First-principles data

## Cs3MoS3 (C2/m)
r2SCAN+rVV10 results
zz component of the Mo electric-field-gradient tensor in its principal axis system: -2.23 ×10²¹ V/m²
Mo quadrupolar asymmetry parameter η_Q: 0.46
absolute value of the nuclear quadrupole coupling constant of molybdenum: 1.19 MHz
maximum molybdenum nuclear quadrupole resonance (NQR) frequency: 0.343 MHz

## monoclinic Cl4 Cs2 S2 U1 (C2/m)
r2SCAN+rVV10 results
zz component of the Cs electric-field-gradient tensor in its principal axis system: 1.14 ×10²¹ V/m²
Cs quadrupolar asymmetry parameter η_Q: 0.62
absolute value of the nuclear quadrupole coupling constant of cesium: 0.094 MHz
maximum cesium nuclear quadrupole resonance (NQR) frequency: 0.019 MHz
zz component of the U electric-field-gradient tensor in its principal axis system: -4.34 ×10²¹ V/m²
U quadrupolar asymmetry parameter η_Q: 0.61

## tetragonal Al4 Ga3 Pd1 Sr2 (P-4m2)
DFT (r2SCAN) results
zz component of the Sr electric-field-gradient tensor in its principal axis system: -2.17 ×10²¹ V/m²
Sr quadrupolar asymmetry parameter η_Q: 0.29
absolute value of the nuclear quadrupole coupling constant of strontium: 16.0 MHz
maximum strontium nuclear quadrupole resonance (NQR) frequency: 2.65 MHz
zz component of the Pd electric-field-gradient tensor in its principal axis system: -2.95 ×10²¹ V/m²
Pd quadrupolar asymmetry parameter η_Q: 0.00

## monoclinic Bi2 Ga1 In6 (C2/m)
r2SCAN+rVV10 results
zz component of the Ga electric-field-gradient tensor in its principal axis system: 2.96 ×10²¹ V/m²
Ga quadrupolar asymmetry parameter η_Q: 0.80
absolute value of the nuclear quadrupole coupling constant of gallium: 12.2 MHz
maximum gallium nuclear quadrupole resonance (NQR) frequency: 6.73 MHz
zz component of the Bi electric-field-gradient tensor in its principal axis system: -11.6 ×10²¹ V/m²
Bi quadrupolar asymmetry parameter η_Q: 0.80

## Ca3Cu3Ag (C2/m)
DFT (r2SCAN) results
zz component of the Ag electric-field-gradient tensor in its principal axis system: -2.88 ×10²¹ V/m²
Ag quadrupolar asymmetry parameter η_Q: 0.99

## YbCu (Pnma)
DFT (r2SCAN) results
zz component of the Cu electric-field-gradient tensor in its principal axis system: 3.28 ×10²¹ V/m²
Cu quadrupolar asymmetry parameter η_Q: 0.92
absolute value of the nuclear quadrupole coupling constant of copper: 17.4 MHz
maximum copper nuclear quadrupole resonance (NQR) frequency: 9.88 MHz

## orthorhombic As4 Ca3 Si1 (Pnma)
DFT (r2SCAN) results
zz component of the Si electric-field-gradient tensor in its principal axis system: -1.71 ×10²¹ V/m²
Si quadrupolar asymmetry parameter η_Q: 0.34

## BaPr2Ti3O10 (Cmcm)
DFT (r2SCAN) results
zz component of the Ba electric-field-gradient tensor in its principal axis system: -17.9 ×10²¹ V/m²
Ba quadrupolar asymmetry parameter η_Q: 0.38
absolute value of the nuclear quadrupole coupling constant of barium: 102 MHz
maximum barium nuclear quadrupole resonance (NQR) frequency: 52.2 MHz

## orthorhombic Ag1 Cs1 F6 Fe1 (Pnma)
r2SCAN+U results
zz component of the Cs electric-field-gradient tensor in its principal axis system: -3.29 ×10²¹ V/m²
Cs quadrupolar asymmetry parameter η_Q: 0.79
absolute value of the nuclear quadrupole coupling constant of cesium: 0.273 MHz
maximum cesium nuclear quadrupole resonance (NQR) frequency: 0.055 MHz
zz component of the Ag electric-field-gradient tensor in its principal axis system: 22.3 ×10²¹ V/m²
Ag quadrupolar asymmetry parameter η_Q: 0.26

## orthorhombic F7 In2 Na1 (Cmmm)
DFT (r2SCAN) results
zz component of the Na electric-field-gradient tensor in its principal axis system: -0.52 ×10²¹ V/m²
Na quadrupolar asymmetry parameter η_Q: 0.38
absolute value of the nuclear quadrupole coupling constant of sodium: 1.31 MHz
maximum sodium nuclear quadrupole resonance (NQR) frequency: 0.673 MHz
zz component of the In electric-field-gradient tensor in its principal axis system: -2.20 ×10²¹ V/m²
In quadrupolar asymmetry parameter η_Q: 0.96

## rhombohedral Ir3 Np2 Zn1 (R-3m)
DFT (r2SCAN) results
zz component of the Zn electric-field-gradient tensor in its principal axis system: -6.35 ×10²¹ V/m²
Zn quadrupolar asymmetry parameter η_Q: 0.00
absolute value of the nuclear quadrupole coupling constant of zinc: 18.7 MHz
maximum zinc nuclear quadrupole resonance (NQR) frequency: 5.62 MHz

## monoclinic Ag2 F6 Ga1 Li1 (P21/c)
DFT (r2SCAN) results
zz component of the Li electric-field-gradient tensor in its principal axis system: 0.012 ×10²¹ V/m²
Li quadrupolar asymmetry parameter η_Q: 0.67
absolute value of the nuclear quadrupole coupling constant of lithium: 0.011 MHz
maximum lithium nuclear quadrupole resonance (NQR) frequency: 0.006 MHz
zz component of the Ag electric-field-gradient tensor in its principal axis system: -2.42 ×10²¹ V/m²
Ag quadrupolar asymmetry parameter η_Q: 0.07